C12H12AgK5N2O22S4 in P-1 / r2SCAN+rVV10 / elastic constant (C24): 3.6 GPa / elastic constant (C25): 2.1 GPa / elastic constant (C26): -7.9 GPa / elastic constant (C34): -2.5 GPa / elastic constant (C35): 2.9 GPa / elastic constant (C36): -1.6 GPa
lanthanum silicide La5Si3 in I4/mcm / r²SCAN / electrons per atom (filled shells, La 5d): 2.2 / band centre from the Fermi level (filled shells, La 5d): -1.77 eV / electrons per atom (filled shells, La 4f): 0.1 / band centre from the Fermi level (filled shells, La 4f): -1.27 eV / electrons per atom (filled shells, Si 3p): 2.9 / band centre from the Fermi level (filled shells, Si 3p): -1.86 eV
FeClF6 in P21 / r2SCAN+U+rVV10 / hole mass (along b): 7.7 m_e / hole mass (at 4° from a): 21 m_e
vanadium cobalt antimonide V4Co5Sb5 in I-4, (110) surface plane, terminated by a half layer of Sb, with Co beneath, from the bulk band edges / r²SCAN / surface electron affinity: 3.9 eV
Ti3AlC2 on SiGe(001) / r²SCAN / interface energy: -0.66 J/m²
CsAg2P2Se6 in P-1 / r2SCAN+rVV10 / field gradient Vzz (Cs): -4.79 ×10²¹ V/m² / field gradient's asymmetry (Cs): 0.94 / quadrupole coupling size (Cs): 0.397 MHz / highest NQR line (Cs): 0.077 MHz / field gradient Vzz (Ag): 6.39 ×10²¹ V/m² / field gradient's asymmetry (Ag): 0.98
Hf3PtSe8 in C2/m, sheet, 1 layer / HISS / calculated band gap: 1.6 eV
Sr2CaPd in Cmcm / r²SCAN / unscreened plasma energy of free electrons: 2.29 eV / least unscreened plasma energy over polarisations: 1.81 eV / lowest plasmon: 5.65 eV / plasmonic quality −ε1/ε2 at 633 nm: 1.1 / sunlight absorbed by an opaque piece: 36 % / daylight through a 10 nm film: 55 %